We ran HISS on Ba2CdB2O6 (C2/m) and found that its unit cell volume is 297.3 Å³ and its number of formula units Z is 2.

When Ba2Ac2CuGa3 (Pmm2) is calculated with r²SCAN, the unit cell volume (8 atoms) is 254.5 Å³.